Simulation summary

We ran AM05 on cubic BaTiO3 (Pm-3m) and found that its unit cell volume is 63.05 Å³ and its number of formula units Z is 1.
We ran r2SCAN+U on monoclinic Ti$_2$NbWO$_8$ (titanium niobium tungsten oxide) (P2/m) and found that its unit cell volume (24 atoms) is 264.7 Å³.
We ran PBEsol on In4NP2As (Amm2) and found that its unit cell volume (Z = 2) is 372.5 Å³.
When GaCsH<sub>2</sub> (P2<sub>1</sub>/m) is calculated with HSE06, the unit cell volume (Z = 2) is 183.8 Å³.
We ran r2SCAN on Zn2GeSiN4 (I-4) and found that its unit cell volume is 172.5 Å³, its number of atoms in the cell is 16 and its volume per atom is 10.78 Å³.
When AlZnIr<sub>2</sub> (Fm-3m) is calculated with MACE-MPA-0 (machine-learned potential), the unit cell volume (Z = 4) is 219.7 Å³ and the volume per atom is 13.73 Å³.
We ran r2SCAN on AlRuZr (Pnma) and found that its unit cell volume is 204.7 Å³ and its number of formula units Z is 4.
We ran r2SCAN on Li4ZrIrO6 (C2) and found that its unit cell volume (24 atoms) is 228.7 Å³ and its volume per atom is 9.530 Å³.
When SrCaMgP2 (Cmc21) is calculated with PET-OMat-S (machine-learned potential), the unit cell volume is 503.1 Å³ and the number of atoms in the cell is 20.
When CuNiSb<sub>2</sub> (P-3m1) is calculated with r2SCAN, the unit cell volume is 73.08 Å³ and the number of atoms in the cell is 4.
When Hg<sub>4</sub>Br<sub>3</sub>Cl<sub>3</sub>I<sub>2</sub> (Fmm2) is calculated with r2SCAN+D3(BJ), the unit cell volume is 1576 Å³ and the number of formula units Z is 4.
When NbTa<sub>2</sub>N<sub>3</sub> (P-6) is calculated with r2SCAN, the unit cell volume (Z = 1) is 68.66 Å³.
We ran r2SCAN on CsPo (Pbam) and found that its unit cell volume is 388.2 Å³, its number of atoms in the cell is 8 and its volume per atom is 48.52 Å³.
When Al<sub>4</sub>In<sub>3</sub>SbAs<sub>6</sub> (Cm) is calculated with SevenNet-l3i5 (machine-learned potential), the unit cell volume is 754.8 Å³, the number of formula units Z is 2 and the volume per atom is 26.96 Å³.
When Ca3GeS (Pm-3m) is calculated with PBE, the unit cell volume is 145.2 Å³, the number of formula units Z is 1 and the volume per atom is 29.03 Å³.
We ran r2SCAN on Al<sub>2</sub>Ga<sub>2</sub>Co<sub>3</sub> (R-3m) and found that its unit cell volume (hexagonal axes) is 270.7 Å³, its number of formula units Z is 3 and its volume per atom is 12.89 Å³.
We ran PBEsol on NbZr<sub>4</sub>N<sub>5</sub> (Immm) and found that its unit cell volume (20 atoms) is 230.6 Å³.
When A15 triniobium aluminide (Pm-3n) is calculated with PET-OMat-S (machine-learned potential), the unit cell volume is 141.7 Å³, the number of formula units Z is 2 and the volume per atom is 17.71 Å³.
When In<sub>3</sub>La<sub>4</sub> (R-3) is calculated with SevenNet-l3i5 (machine-learned potential), the unit cell volume (hexagonal axes) is 1337 Å³, the number of formula units Z is 6 and the volume per atom is 31.84 Å³.
When Cs2RuO2Cl4 (I4/mmm) is calculated with r2SCAN+D3(BJ), the unit cell volume (18 atoms) is 506.3 Å³ and the volume per atom is 28.13 Å³.
When AlGaAsSb (R3m) is calculated with PBE, the unit cell volume (hexagonal axes) is 324.3 Å³ and the number of formula units Z is 3.
We ran PBE on CsRbAgInCl6 (F-43m) and found that its unit cell volume is 1191 Å³ and its number of formula units Z is 4.
When MnBiSe<sub>2</sub>I (C2/m) is calculated with r2SCAN+rVV10, the unit cell volume (20 atoms) is 547.4 Å³.
We ran RPBE on A-type cerous oxide and found that its unit cell volume (Z = 1) is 79.80 Å³.